Computed values

According to PET-OMat-S (machine-learned potential), Mn2SnTe4 (Cmmm) (remark: not the ground state) has a unit cell volume (Z = 2) of 388.4 Å³.
According to MACE-MPA-0 (machine-learned potential), Ti₂ZrN₃ (C2/c, No. 15) has a unit cell volume of 253.6 Å³ and a number of formula units Z of 4.
At the r2SCAN level, Hg₃SSe₂ (P3m1, No. 156) shows a unit cell volume of 342.3 Å³ and a number of formula units Z of 2.
At the r2SCAN level, Mg₂BN₂Cl (Pbca, No. 61) shows a unit cell volume (48 atoms) of 684.0 Å³ and a volume per atom of 14.25 Å³.
At the optB86b-vdW level, SrBaTe₂ (R3̄m, No. 166) shows a unit cell volume (hexagonal axes) of 475.8 Å³ and a number of atoms in the cell of 12.
According to r2SCAN+U, Mo₂O₃ (dimolybdenum trioxide) (Fddd, No. 70) has a unit cell volume of 1036 Å³ and a number of atoms in the cell of 80.
According to r2SCAN+rVV10, Pd4P (I41/a) has a unit cell volume of 292.4 Å³ and a number of formula units Z of 4.
At the r2SCAN+rVV10 level, Sn₂Pb₂La (C2/m, No. 12) shows a unit cell volume of 287.6 Å³ and a number of formula units Z of 2.
At the r2SCAN level, Sn₂ZnCa (P4/mmm, No. 123) shows a unit cell volume (4 atoms) of 95.40 Å³.
At the PBEsol level, AgNa₂Sb (Cmcm, No. 63) shows a unit cell volume (16 atoms) of 410.2 Å³ and a volume per atom of 25.64 Å³.
According to PET-MAD-S 1.6 (machine-learned potential), AgCu₃ (I4/mmm, No. 139) has a unit cell volume of 103.8 Å³ and a number of atoms in the cell of 8.
At the SevenNet-0 (machine-learned potential) level, Al₄BSb₃As₂ (Cm, No. 8) shows a unit cell volume (Z = 2) of 490.7 Å³ and a volume per atom of 24.53 Å³.